{"formula": "Pnma SrRuO3(010) on Pm-3m VIr3(100)", "xc": "r2SCAN+rVV10", "work of separation per unit area [J/m^2]": 5.06, "minimum atom–atom distance between film and substrate [Å]": 1.83, "work function difference (film minus the substrate) [eV]": -0.581}
{"formula": "Hf₂ZrSn", "sg": "Cmcm, no. 63", "xc": "r2SCAN meta-GGA", "Bader volume averaged over Hf sites [Å3]": 19.9, "Bader volume averaged over Zr sites [Å3]": 18.7, "Bader volume averaged over Sn sites [Å3]": 32.8}
{"formula": "C₂₀H₁₄ClNO₄", "sg": "P-1, no. 2", "xc": "r2SCAN+rVV10", "energy offset between the first and second valence bands [eV]": 0.16}
{"formula": "Ga₂GeS", "sg": "I-42d, no. 122", "case": "(1 0 1) surface plane, top layer a half layer of Ga, then S, Ga and Ge, from the bulk band edges", "xc": "HSE06 hybrid DFT", "valence band maximum below the vacuum level [eV]": 5.17}
{"formula": "Ti₅Fe₂Ru₈Sn₂Si₃", "sg": "R-3m, no. 166", "xc": "r2SCAN+rVV10", "calculated band gap Eg [eV]": 0.00}
{"formula": "HfZrSnSe₅Te", "sg": "Cm, no. 8", "xc": "DFT (PBEsol)", "remark": "doubtful: it includes the strain energy of another functional's geometry", "formation energy from the elements [eV per atom]": -0.91}
{"formula": "Rh₂InSn", "sg": "P4/mmm, no. 123", "xc": "r2SCAN meta-GGA", "number of electrons in occupied 4d states per Rh atom": 8.5, "occupied Rh 4d band centre relative to EF [eV]": -2.74, "number of electrons in occupied 5s states per In atom": 1.0, "occupied In 5s band centre relative to EF [eV]": -7.17, "number of electrons in occupied 5p states per In atom": 2.0, "occupied In 5p band centre relative to EF [eV]": -4.60}
{"formula": "Sb₂CNH₃F₁₄", "sg": "P2₁/m, no. 11", "xc": "r2SCAN+rVV10", "Bader volume averaged over Sb sites [Å3]": 8.3, "Bader volume averaged over C sites [Å3]": 2.1, "Bader volume averaged over N sites [Å3]": 11.2, "Bader volume averaged over H sites [Å3]": 2.3, "Bader volume averaged over F sites [Å3]": 15.4}
{"formula": "Mn12Ge5", "sg": "R32", "case": "(11-23) surface", "xc": "r2SCAN meta-GGA", "surface energy [J/m^2]": 1.43}
{"formula": "Ag₃ClF₄", "sg": "Cc, no. 9", "xc": "r2SCAN meta-GGA", "energy above the convex hull [meV atom⁻¹]": 16, "cohesive energy (E_coh) [eV per atom]": 2.82, "ρ [g/cc]": 5.35}
{"formula": "NiGa₂Al₆", "sg": "Immm, no. 71", "xc": "r2SCAN meta-GGA", "g(EF) [per eV per atom]": 0.24}
{"formula": "CaScF₅", "sg": "Immm, no. 71", "xc": "r2SCAN meta-GGA", "rigidity modulus [GPa]": 30.7, "E [GPa]": 81.1, "Poisson's ratio": 0.32, "ρ [g/cc]": 2.68, "incompressibility K [GPa]": 72.1, "elastic anisotropy index Aᵁ": 7.9}
{"formula": "Ca₂BiCrO₆", "sg": "Cmc2₁, no. 36", "xc": "r2SCAN+U", "remark": "without LO-TO splitting", "highest-frequency Γ mode without LO–TO splitting [cm⁻¹]": 849}
{"formula": "Mg₂WO₅", "sg": "Cmcm, no. 63", "xc": "SevenNet-0 (machine-learned potential)", "lowest q = 0 optical phonon frequency ν_opt (minus sign if imaginary) [cm⁻¹]": 47.56}
{"formula": "MgHgS2", "sg": "R-3m", "xc": "N12", "lowest q = 0 optical phonon frequency ν_opt (minus sign if imaginary) [cm⁻¹]": 80.74, "one-third of the trace of the high-frequency dielectric tensor": 5.606, "directionally averaged long-wavelength refractive index": 2.368, "refractive index difference ne − no": 0.864}
{"formula": "Ca₂Ni₆SnC", "sg": "R-3m, no. 166", "xc": "MACE-MPA-0 (machine-learned potential)", "Hill shear modulus [GPa]": 44.71, "modulus of elasticity (Hill average) [GPa]": 115.8, "stiffness matrix element C11 [GPa]": 144.8, "stiffness matrix element C12 [GPa]": 60.52, "stiffness matrix element C13 [GPa]": 71.80, "stiffness matrix element C33 [GPa]": 150.8}